First-principles data

Crystal & Space group & Case & Method & Remark & Result \\
\hline
H-type La2Si2O7 & P-1 & - & r2SCAN & - & heat capacity C$_v$ at 50 K 33 J/(mol K); heat capacity C$_v$ at 100 K 85 J/(mol K); heat capacity C$_v$ at 200 K 152 J/(mol K); heat capacity C$_v$ at 298 K 191 J/(mol K); heat capacity C$_v$ at 600 K 244 J/(mol K); heat capacity C$_v$ at 1000 K 262 J/(mol K) \\
MnCu$_7$ & No. 225 & - & r2SCAN & - & heat capacity C$_v$ at 50 K 48.8 J/(mol K); heat capacity C$_v$ at 100 K 125.6 J/(mol K); heat capacity C$_v$ at 200 K 175.2 J/(mol K); heat capacity C$_v$ at 298 K 188.0 J/(mol K); heat capacity C$_v$ at 600 K 196.8 J/(mol K); heat capacity C$_v$ at 1000 K 198.4 J/(mol K) \\
VAu$_7$ & No. 225 & - & r2SCAN & - & formation energy relative to the convex hull 83 meV per atom; crystal binding energy relative to isolated atoms 3.56 eV/atom; Fermi-level density of states 0.43 per eV per atom; Sommerfeld parameter γ from the bare DOS at E$_F$ 8.16 mJ/(mol K²); calculated density 17.1 g/cm^3; formation enthalpy with spin-orbit coupling 0.006 eV/atom \\
YPt3Ga3 & R-3 & - & r2SCAN & - & formation energy relative to the convex hull 80 meV per atom; crystal binding energy relative to isolated atoms 5.11 eV/atom; Fermi-level density of states 0.24 per eV per atom; Sommerfeld parameter γ from the bare DOS at E$_F$ 3.99 mJ/(mol K²); calculated density 11.87 g/cm^3; formation enthalpy with spin-orbit coupling -0.851 eV/atom \\
La$_5$Si$_2$ & No. 15 & - & r2SCAN & - & formation energy relative to the convex hull 16 meV per atom; crystal binding energy relative to isolated atoms 4.64 eV/atom; Fermi-level density of states 0.96 per eV per atom; Sommerfeld parameter γ from the bare DOS at E$_F$ 15.82 mJ/(mol K²); calculated density 5.54 g/cm^3 \\
V$_5$Cr$_5$P$_6$ & No. 38 & - & r2SCAN & - & formation energy relative to the convex hull 94 meV per atom; crystal binding energy relative to isolated atoms 4.41 eV/atom; Fermi-level density of states 0.63 per eV per atom; Sommerfeld parameter γ from the bare DOS at E$_F$ 23.7 mJ/(mol K²); calculated density 6.05 g/cm^3 \\
Tl2Nb3Br9 & C2/m & - & r2SCAN+rVV10 & - & vibrational contribution to the entropy at 50 K 118 J/(mol K); vibrational contribution to the entropy at 100 K 263 J/(mol K); vibrational contribution to the entropy at 200 K 466 J/(mol K); vibrational contribution to the entropy at 298 K 598 J/(mol K); vibrational contribution to the entropy at 600 K 836 J/(mol K); vibrational contribution to the entropy at 1000 K 1014 J/(mol K) \\
ScCo$_4$Si$_2$ & No. 136 & - & r2SCAN & - & formation energy relative to the convex hull 61 meV per atom; crystal binding energy relative to isolated atoms 5.06 eV/atom; Fermi-level density of states 0.66 per eV per atom; Sommerfeld parameter γ from the bare DOS at E$_F$ 10.92 mJ/(mol K²); calculated density 6.35 g/cm^3 \\
melt-quenched amorphous ZrO$_2$-BaO-TiO$_2$ (33 mol% BaO and 10 mol% TiO$_2$, balance ZrO$_2$) & - & - & r2SCAN+rVV10 & a learned potential made the glass & S$_{vib}$(300 K) 2.73 k_B per atom; ZPE 61.2 meV per atom \\
Hf$_2$ZrTiN$_4$ & No. 47 & - & PBEsol+DMFT & - & Sommerfeld coefficient γ 7.688 mJ/(mol K²) \\
PbBi2Nb2O9 & Cmc21 & - & r2SCAN & - & heat capacity C$_v$ at 50 K 70 J/(mol K); heat capacity C$_v$ at 100 K 144 J/(mol K); heat capacity C$_v$ at 200 K 238 J/(mol K); heat capacity C$_v$ at 298 K 283 J/(mol K); heat capacity C$_v$ at 600 K 329 J/(mol K); heat capacity C$_v$ at 1000 K 342 J/(mol K) \\
Ag$_2$AuAlF$_6$ & No. 12 & - & r2SCAN & - & heat capacity C$_v$ at 50 K 67 J/(mol K); heat capacity C$_v$ at 100 K 120 J/(mol K); heat capacity C$_v$ at 200 K 183 J/(mol K); heat capacity C$_v$ at 298 K 212 J/(mol K); heat capacity C$_v$ at 600 K 238 J/(mol K); heat capacity C$_v$ at 1000 K 245 J/(mol K) \\
Ga2SiS & I-42d & - & r2SCAN & - & heat capacity C$_v$ at 50 K 22.8 J/(mol K); heat capacity C$_v$ at 100 K 50.0 J/(mol K); heat capacity C$_v$ at 200 K 78.4 J/(mol K); heat capacity C$_v$ at 298 K 88.8 J/(mol K); heat capacity C$_v$ at 600 K 96.8 J/(mol K); heat capacity C$_v$ at 1000 K 98.8 J/(mol K) \\
Mg4PdGa3 & P4/mmm & - & r2SCAN & - & formation energy relative to the convex hull 63 meV per atom; crystal binding energy relative to isolated atoms 2.71 eV/atom; Fermi-level density of states 0.34 per eV per atom; Sommerfeld parameter γ from the bare DOS at E$_F$ 6.32 mJ/(mol K²); calculated density 4.86 g/cm^3 \\
BiCO$_3$ & No. 166 & - & r2SCAN+rVV10 & - & vibrational contribution to the entropy at 50 K 16.0 J/(mol K); vibrational contribution to the entropy at 100 K 43.0 J/(mol K); vibrational contribution to the entropy at 200 K 85.5 J/(mol K); vibrational contribution to the entropy at 298 K 116.0 J/(mol K); vibrational contribution to the entropy at 600 K 181.5 J/(mol K); vibrational contribution to the entropy at 1000 K 238.0 J/(mol K) \\
Ba$_2$OS & No. 31 & - & r2SCAN+rVV10 & - & vibrational contribution to the entropy at 50 K 21.6 J/(mol K); vibrational contribution to the entropy at 100 K 57.2 J/(mol K); vibrational contribution to the entropy at 200 K 112.4 J/(mol K); vibrational contribution to the entropy at 298 K 148.8 J/(mol K); vibrational contribution to the entropy at 600 K 216.4 J/(mol K); vibrational contribution to the entropy at 1000 K 267.2 J/(mol K) \\
TaMo$_3$S$_7$Se & No. 8 & - & PBEsol+DMFT & - & Sommerfeld coefficient γ 6.36 mJ/(mol K²) \\
MgPd5S & P4/mmm & - & r2SCAN & - & formation energy relative to the convex hull 30 meV per atom; crystal binding energy relative to isolated atoms 4.04 eV/atom; Fermi-level density of states 0.35 per eV per atom; Sommerfeld parameter γ from the bare DOS at E$_F$ 5.81 mJ/(mol K²); calculated density 9.16 g/cm^3 \\
Zr$_2$VAl$_3$ & No. 166 & - & r2SCAN, harmonic, at constant volume & - & r2SCAN harmonic phonon heat capacity at 298 K 133.8 J/(mol K) \\
CaLaRu$_2$Ge$_2$ & No. 99 & - & r2SCAN & - & formation energy relative to the convex hull 0.0 meV per atom; crystal binding energy relative to isolated atoms 5.07 eV/atom; Fermi-level density of states 0.61 per eV per atom; Sommerfeld parameter γ from the bare DOS at E$_F$ 8.70 mJ/(mol K²); calculated density 6.81 g/cm^3 \\
ThCu$_2$Sn$_2$ & No. 129 & - & r2SCAN & - & formation energy relative to the convex hull 12 meV per atom; crystal binding energy relative to isolated atoms 4.42 eV/atom; Fermi-level density of states 0.22 per eV per atom; Sommerfeld parameter γ from the bare DOS at E$_F$ 2.60 mJ/(mol K²); calculated density 9.54 g/cm^3; formation enthalpy with spin-orbit coupling -0.368 eV/atom \\
Ti$_2$ZnGa & No. 123 & - & r2SCAN & - & formation energy relative to the convex hull 37 meV per atom; crystal binding energy relative to isolated atoms 3.81 eV/atom; Fermi-level density of states 0.38 per eV per atom; Sommerfeld parameter γ from the bare DOS at E$_F$ 3.56 mJ/(mol K²); calculated density 6.17 g/cm^3 \\
LaYRu$_4$P$_4$ & No. 123 & - & r2SCAN & - & vibrational contribution to the entropy at 50 K 22 J/(mol K); vibrational contribution to the entropy at 100 K 80 J/(mol K); vibrational contribution to the entropy at 200 K 191 J/(mol K); vibrational contribution to the entropy at 298 K 275 J/(mol K); vibrational contribution to the entropy at 600 K 438 J/(mol K); vibrational contribution to the entropy at 1000 K 563 J/(mol K) \\
Ta3VN4 & P-6m2 & (11-20) surface, 7.2 Å film & PBEsol+DMFT & - & Sommerfeld coefficient γ 19.104 mJ/(mol K²) \\